First-principles data

Crystal & Functional & Remark & Electron barrier [eV] & Hole barrier [eV] \\
\hline
Zn0.6Ti0.4O1.4/Si interface & r2SCAN with hybrid band edges & a learned potential made the glass; this method failed its lab check & 0.514 & 3.17 \\